Computed values

rhombohedral Sr$_{2}$Cu$_{6}$Zn$_{3}$ (R$\bar{3}$c, no. 167) | DFT (r2SCAN) | 400–700 nm absorption cross section per volume of a sphere in water in the small-particle limit: 23 μm²/μm³ | 700–1350 nm absorption cross section per volume of a sphere in water in the small-particle limit: 4.9 μm²/μm³